{"formula": "CaSc4Pd5", "sg": "P4/mmm", "case": "(101) surface, ending in half a plane of CaPd over ScPd", "xc": "r2SCAN meta-GGA", "surface energy [J/m2]": 1.5}
{"formula": "Pt4V", "sg": "I4/m", "xc": "MS2", "density of states within about 0.4 eV of the Fermi level [states/eV per atom]": 1.114}
{"formula": "IrRh3", "sg": "Cmmm", "xc": "r2SCAN meta-GGA", "volume [Å³/atom]": 14}
{"formula": "KGeO(PO4)", "sg": "Pna21", "xc": "r2SCAN meta-GGA", "energy above hull [meV/atom]": 0.0, "cohesive energy [eV/atom]": 5.03, "density [g/cm³]": 3.69}
{"formula": "InMnYSe3", "sg": "P21/m", "xc": "r²SCAN+rVV10", "distance to the next valence band of its spin [eV]": 0.39}
{"formula": "Nb4Ta4CN3", "sg": "P3m1", "case": "neutral N vacancy (VN) (site 2 of 3), 48 atoms per supercell", "xc": "HSE06 hybrid DFT", "density of states within about 0.4 eV of the Fermi level [states/eV per atom]": 0.393}
{"formula": "Ti2Sb", "sg": "Pnma", "xc": "r2SCAN meta-GGA", "mean Bader charge (Ti) [e]": 0.91, "mean Bader charge (Sb) [e]": -1.82}
{"formula": "Ag3ZnAl6", "sg": "P-3m1", "case": "neutral Al-on-Ag antisite (site 2 of 2), 40-atom cell", "xc": "r2SCAN meta-GGA", "density of states within about 0.4 eV of the Fermi level [states/eV per atom]": 0.309}
{"formula": "In2PdRh3La2", "sg": "P3m1", "xc": "r2SCAN meta-GGA", "mean interband ε2 from 800 to 2500 nm": 38}
{"formula": "ZnZr2Ge2", "sg": "C2/m", "xc": "r2SCAN meta-GGA", "mean interband ε2 from 800 to 2500 nm": 37}
{"formula": "C3Se2Cl4", "sg": "P21/m", "xc": "r²SCAN+rVV10", "mean electron mass [m_e]": 2.70}
{"formula": "IrNiSrSi2", "sg": "I-4m2", "xc": "r2SCAN meta-GGA", "resistivity times mean free path along worst axis [×10⁻¹⁶ Ω m²]": 17.9}
{"formula": "AgAsSe", "sg": "Pnma", "case": "with the lattice vectors of AgSbSe", "xc": "HSE06 hybrid DFT", "calculated band gap [eV]": 0.0}
{"formula": "In3Zn8Ca3", "sg": "Immm", "xc": "r2SCAN meta-GGA", "states at the Fermi level [per eV per atom]": 0.38}
{"formula": "tetragonal zircon BiVO4", "sg": "I41/amd", "xc": "HSE06 hybrid DFT", "calculated widest gap near the Fermi level [eV]": 3.870, "calculated gap between filled and empty levels [eV]": 3.870}
{"formula": "Ir2VScSb2", "sg": "Pmn21", "xc": "r2SCAN meta-GGA", "electron mass (along a) [m_e]": 0.86, "electron mass (along c) [m_e]": 0.88, "electron mass (along b) [m_e]": 3.3}
{"formula": "Sr2Co2GaC", "sg": "Immm", "xc": "r2SCAN meta-GGA", "largest spin moment within a sphere [μB]": 1.12}
{"formula": "La2Rh3PdSn2", "sg": "P3m1", "xc": "r2SCAN meta-GGA", "calculated band gap [eV]": 0.0}
{"formula": "In3Ag12Cu", "sg": "P4/mmm", "xc": "r2SCAN meta-GGA", "electrons per atom (filled shells, In 5p)": 2.6, "band centre from the Fermi level (filled shells, In 5p) [eV]": -3.38}
{"formula": "NbS4", "sg": "C2/c", "case": "As on S's site, site 8f at 0.25 0.44 0.56", "xc": "DD-RSH-CAM", "transition level above valence band (0/-1) [eV]": 0.93, "transition level below conduction band (0/-1) [eV]": 0.93}
{"formula": "SnCu2Te2", "sg": "C2/c", "xc": "r²SCAN shifted to the HSE06 gap + SOC", "refractive index at 589 nm (at 20° from c)": 3.09, "refractive index at 589 nm (at 19° from a)": 3.49, "refractive index at 589 nm (along b)": 4.99}
{"formula": "Nd10S19", "sg": "P42/n", "case": "interstitial H (H_i), at the allowed chemical potentials that minimize its formation energy", "xc": "r²SCAN with HSE06 band edges", "remark": "further charges may be stable", "formation energy with Fermi level at valence band top (charge +1) [eV]": 0.53, "formation energy with Fermi level at valence band top (charge -1) [eV]": 2.79}
{"formula": "BaAg2Al3", "sg": "C2/m", "xc": "r2SCAN meta-GGA", "states at the Fermi level per eV per atom of its element (Ba 5d)": 0.63, "states at the Fermi level per eV per atom of its element (Ag 4d)": 0.044, "states at the Fermi level per eV per atom of its element (Al 3p)": 0.28}
{"formula": "AgPt2Hf", "sg": "P4/mmm", "xc": "mBEEF", "volume [Å³/atom]": 16}
{"formula": "C12H8Cu2N4S3", "sg": "P2/c", "xc": "r²SCAN+rVV10", "shear modulus [GPa]": 6.2, "Young's modulus [GPa]": 16.5, "Poisson ratio": 0.32, "density [g/cm³]": 2.03, "hydrostatic bulk modulus [GPa]": 15.0, "universal anisotropy index": 1.7}
{"formula": "Sc5SiTe4", "sg": "I4/m", "xc": "r²SCAN+rVV10", "shear modulus [GPa]": 40, "Young's modulus [GPa]": 99}
{"formula": "C11H9NO2Se", "sg": "P-1", "xc": "r²SCAN+rVV10 shifted to the HSE06 gap", "refractive index at 589 nm (at 50° from c)": 1.75, "refractive index at 589 nm (at 35° from b)": 1.83, "refractive index at 589 nm (at 25° from a)": 1.96}
{"formula": "Cr4OF11", "sg": "P1", "xc": "r²SCAN+U", "site moments (O) [μB]": -0.38}
{"formula": "InZnAg2", "sg": "I4/mmm", "case": "Au substituting for Ag (AuAg), substitution level 1/16", "xc": "r2SCAN meta-GGA", "density of states within about 0.4 eV of the Fermi level [states/eV per atom]": 0.277}
{"formula": "RhF4", "sg": "P21/c", "xc": "r²SCAN+rVV10", "field gradient Vzz (Rh) [×10²¹ V/m²]": 19.9, "field gradient's asymmetry (Rh)": 0.39}
{"formula": "Sn2Cu2HfY", "sg": "P-3m1", "xc": "r2SCAN meta-GGA", "reflectance (450 nm) [%]": 41, "reflectance (550 nm) [%]": 45, "reflectance (633 nm) [%]": 50, "reflectance (650 nm) [%]": 50}
{"formula": "Ba4AsBr5", "sg": "Immm", "xc": "optB86b-vdW", "hole mass (harmonic mean over directions) [m_e]": 2.606}